DFT results

At the r2SCAN+rVV10 level, MgCd3Te4 (Amm2) (at 300 K) shows a Λ_median of heat-carrying phonons of 120 nm, a median group velocity of heat-carrying phonons of 1.6 km/s and a median relaxation time of heat-carrying phonons of 76 ps.
At the GGA-PBEsol level, Na3Mn2BiO6 (C2) shows a largest atomic spin magnetic moment of 3.467 Bohr magnetons.